First-principles data

| crystal | space group | system | functional | Sommerfeld parameter γ [mJ/(mol K²)] |
|---|---|---|---|---|
| beta-MoTe2 | - | - | PBEsol+DMFT | 2.487 |
| V2Pt intermetallic | Fmmm | (001)-oriented surface, 5.9 Å thick | PBEsol+DMFT | 20.283 |